Within r²SCAN+DMFT at 600 K with a fixed double counting, paramagnetic, MnFe6Si in Cmmm, no. 65 is found to have a DMFT gap in the paramagnetic phase of 0.0 eV, a maximum DMFT instantaneous local moment √⟨m_z²⟩ of 2.43 μ_B and a largest dynamically screened local magnetic moment along a single axis in the paramagnetic phase (DMFT) of 1.46 μ_B.
Within r²SCAN+rVV10 with HSE06 band edges, the AgInSe2(101)/CdSnAs2(101) interface, lattice match 2 (remark: this method missed its lab check) is found to have a valence band step from CdSnAs2 to AgInSe2 of -0.92 eV and a conduction band step from CdSnAs2 to AgInSe2 of -0.22 eV.
Within r²SCAN+rVV10, Tl3La3ZrS8 in R-3m, no. 166 is found to have an average Bader charge of Tl of 0.63 e, an average Bader charge of La of 1.91 e, an average Bader charge of Zr of 2.21 e and an average Bader charge of S of -1.23 e.
Ta3CN2 in P-6m2, no. 187 was studied in HISS, where its density of states N(E) averaged over approximately E_F ± 0.4 eV equals 0.279 states/eV per atom.
Experimentally, CuSeO3·2H2O (P212121) has a refractive index of 1.732 (chalcomenite, at 589 nm). Within r²SCAN shifted to the HSE06 gap, chalcomenite (CuSeO3·2H2O) is found to have a n_∞ of 1.71, an electronic dielectric constant of 2.93, a RI at 589 nm of 1.74, a double refraction at long wavelengths of 0.018, a birefringence value (Δn) at λ = 589 nm of 0.024 and a constringence of 33.
Na2UO4 in Pbam (at 300 K) was studied in DFT-r2SCAN, where its lattice thermal conductivity along the a axis within a single 100 nm grain equals 1.7 W/(m K), its lattice contribution to the thermal conductivity along b within one grain of size 100 nm equals 1.9 W/(m K) and its lattice thermal conductivity along the c axis within a single 100 nm grain equals 6.8 W/(m K).
Within r²SCANh, ZnSnWO6 in Pbcn, no. 60 is found to have an enthalpy of formation of -2.0 eV atom⁻¹.
FeCo4Pd5PtCu in Pm, no. 6 was studied in DFT-PBEsol, where its magnetic moment per atom equals 1.0 μB per atom.
Within DFT-r2SCAN, Sm2(CN2)3 in C2/m (at 600 K) is found to have a median heat-carrier speed in the least thermally conductive direction of 2.0 km s⁻¹ and a median lifetime of the phonons responsible for heat conduction along the hardest heat-flow direction of 5.8 ps.
Within r²SCAN, with faces that a learned potential relaxed and DFT didn't, Sr5Ta4O15 in P-3c1, no. 165 is found to have a 5 nm particle formation energy from slabs optimized with a machine learning potential rather than DFT of -3.198 eV atom⁻¹.
Ta5Ru in C2/m, no. 12 (+3% uniaxial strain along [010]) was studied in PET-OMat-S (machine-learned potential), where its lowest Γ-point phonon frequency excluding acoustic modes (imaginary reported as negative) equals 110.4 cm^-1.
Within DFT-r2SCAN, Ce3Ni2B2N3 in I4/mmm, no. 139 is found to have a B–N nearest-neighbor distance of 1.47 Å, a Ni–B nearest-neighbor distance of 2.14 Å and a Ce–N nearest-neighbor distance of 2.43 Å.
Within DFT-r2SCAN, alpha-LiFeO2-type LiInO2 is found to have a V/N of 11 A^3/atom.
Within DFT-HSE06, MgGeAs2 in I-42d is found to have a calculated minimum direct band gap of 1.51 eV, a density of 4.15 g/cm³ and a ΔE vs. competing phases of 8 meV per atom.
the Cu2S(100)/NaInSe2(01-12) interface was studied in r²SCAN+rVV10 with HSE06 band edges, where its valence band step from NaInSe2 to Cu2S equals 0.99 eV and its conduction band step from NaInSe2 to Cu2S equals 0.53 eV.
InGa3Al2P6 in Cm, no. 8 was studied in TASK, where its hole eff. mass (directional harmonic avg.) equals 0.314 m_e.
Within PBEsol+DMFT, K2CuC2O6 in Fdd2, no. 43 (at 6 GPa) is found to have a largest persistent d-electron local moment in the paramagnet of 0.823 μ_B and a maximum equal-time d-shell moment of 0.922 μ_B.
Ba2MgAu7 in P-4m2, no. 115 was studied in DFT-r2SCAN, where its intensity reflection coefficient at 450 nm equals 40 %, its intensity reflection coefficient at 550 nm equals 55 %, its intensity reflection coefficient at 633 nm equals 58 % and its intensity reflection coefficient at 650 nm equals 59 %.
Within DFT-r2SCAN, Pr2Cr3Co14 in R-3m, no. 166 (remark: 4f moments left out) is found to have a bulk modulus of 83.9 GPa.
Within DFT-r2SCAN, double perovskite Sr2LuRuO6 (at 300 K) is found to have an a-axis lattice thermal conductivity of 3.3 W/(m K), a κ_L along b of 3.2 W/(m K) and a lattice thermal conductivity along [001] of 3.4 W/(m K).
Within r²SCAN with HSE06 band edges, Y on Ba's site in BaPd(SO4)2 in C2/m is found to have a ZPL (e⁻ capture at q = +1) of 1.67 eV and a classical ΔE_b for nonradiative electron capture at charge +1 of 0.05 eV.
Within DFT-r2SCAN, Sr2Ag2In3 in C2/m, no. 12 is found to have an elastic stiffness constant C11 of 64.8 GPa, an elastic stiffness constant C12 of 33.6 GPa, an elastic stiffness constant C13 of 24.2 GPa, an elastic stiffness constant C22 of 80.2 GPa, an elastic stiffness constant C23 of 41.2 GPa and an elastic stiffness constant C33 of 68.2 GPa.
YbSi2 in I41/amd, no. 141 was studied in DFT-r2SCAN, where its distance between nearest silicon atoms equals 2.27 Å and its Yb–Si nearest-neighbor distance equals 3.03 Å.
Within r²SCAN with HSE06 band edges, a vacant B site (Vac_B) in BiB3O6 in Pca21, no. 29 (site 4a at 0.0 0.82 0.08, in the growth that favours it most) (remark: further charges may be stable) is found to have a defect formation energy of the -3 charge state for E_F at the valence band edge of 9.36 eV.
Within DFT-r2SCAN, the S 2p core level of AgCdInS3 in Cm (reference: 2H-TaS2, in space group 194) is found to have a core-level binding energy referenced to the VBM of 161.47 eV, a chemical shift of the core level of 0.66 eV, an initial-state contribution to the core-level shift of 0.18 eV and a final-state relaxation component of ΔBE of 0.48 eV.
KSnAs in P63mc, no. 186 was studied in r²SCAN+rVV10 shifted to the HSE06 gap, where its calculated absorption onset relative to the band gap equals 0.38 eV, its direct-transition absorption onset at α = 10 × 10⁴ cm⁻¹ equals 2.24 eV, its direct contribution to the absorption coefficient at 589 nm equals 8.3 per μm and its maximum theoretical PV efficiency for a 0.5-micrometer-thick absorber (direct absorption only) equals 22.7 %.
Rh5AuIn4 in P4/mmm, no. 123 was studied in DFT-r2SCAN, where its elastic stiffness constant C11 equals 227 GPa, its elastic stiffness constant C12 equals 148 GPa, its elastic stiffness constant C13 equals 149 GPa, its elastic stiffness constant C33 equals 230 GPa, its elastic stiffness constant C44 equals 91.4 GPa and its elastic stiffness constant C66 equals 94.9 GPa.
Within DFT-r2SCAN, Sc3Cu2Ga in P-3m1, no. 164 is found to have an intensity reflection coefficient at 450 nm of 39 %, an intensity reflection coefficient at 550 nm of 43 %, an intensity reflection coefficient at 633 nm of 45 % and an intensity reflection coefficient at 650 nm of 46 %.
Within TPSS, Y3Ta2N5O2 in I4/mmm, no. 139 (at 15 GPa) is found to have a calculated direct gap E_g,dir of 0.429 eV.
Within DFT-r2SCAN, Mg6MnN5 in P63/mcm, no. 193 is found to have a magnetic moment per atom of 0.0 μB per atom.
The 99Ru Mössbauer spectrum of La5Ru2Ag in I4/mcm was studied in DFT-r2SCAN, where its isomer shift (IS) at the Ru site relative to Ru metal equals 0.20 mm/s, its quadrupole coupling eQV_zz at the Ru site equals -0.25 mm/s, its ruthenium electric field gradient (V_zz) equals -3.28 ×10²¹ V/m² and its quadrupole asymmetry parameter for ruthenium equals 0.40.
Within HSE06+BSE, C3H9ClSi in P21/m, no. 11 is found to have a binding energy E_b of the lowest-energy direct exciton of 1.604 eV, a lowest dipole-allowed exciton energy of 5.644 eV and a real part of the complex refractive index at 589 nm with excitonic effects of 1.696.